According to DFT-r2SCAN, Be2GaPTe2 (space group P3m1, #156) has a shear modulus G of 47 GPa and a Young's modulus E of 113 GPa.
According to DFT-PBE, Si7B (space group I-42m, #121) has a shear modulus G of 45 GPa and a Young's modulus E of 118 GPa.
At the DFT-r2SCAN level, YNi4B4 (space group P42/n) shows a shear modulus G of 79 GPa and a Young's modulus E of 210 GPa.
At the DFT-r2SCAN level, Pd2PbSn3 (space group R3m) shows a shear modulus G of 20 GPa and a Young's modulus E of 55 GPa.
At the DFT-PBE level, Hf3Fe4Si4 (space group Immm, #71) shows a shear modulus G of 99 GPa and a Young's modulus E of 247 GPa.
According to DFT-r2SCAN, Nb2NiC2 (space group I4/mmm, #139) has a shear modulus G of 156 GPa and a Young's modulus E of 389 GPa.
At the DFT-r2SCAN level, YFe4Si2 (space group Pnnm, #58) shows a shear modulus G of 76.6 GPa and a Young's modulus E of 194 GPa.
At the DFT-r2SCAN level, LuZn2 (space group Imma, #74) shows a shear modulus G of 53.3 GPa and a Young's modulus E of 131 GPa.
At the DFT-r2SCAN level, Y3Pt2HgIn3 (space group P-62m, #189) shows a shear modulus G of 41 GPa and a Young's modulus E of 108 GPa.
At the DFT-r2SCAN level, NiInSn2 (space group P4/nmm, #129) shows a shear modulus G of 43 GPa and a Young's modulus E of 108 GPa.
At the DFT-r2SCAN level, Li2CO3 (space group Cc) shows a shear modulus G of 14.2 GPa and a Young's modulus E of 38 GPa.
According to DFT-r2SCAN, ScAuGa (space group P-62m, #189) has a shear modulus G of 61 GPa and a Young's modulus E of 155 GPa.
At the DFT-r2SCAN level, LaYOsIr3 (space group R-3m, #166) shows a shear modulus G of 56 GPa and a Young's modulus E of 152 GPa.
According to DFT-r2SCAN, EuOs2Si2 (space group I4/mmm, #139) has a shear modulus G of 83 GPa and a Young's modulus E of 205 GPa.
According to DFT-r2SCAN, K2NiF4-type Ca2SiO4 has a shear modulus G of 111.9 GPa and a Young's modulus E of 276 GPa. When Ca2SiO4 (phase not stated) is measured, the Young's modulus is 140 GPa.
According to DFT-r2SCAN, Mg2CrN3 (space group Cmc21, #36) has a shear modulus G of 41 GPa and a Young's modulus E of 110 GPa.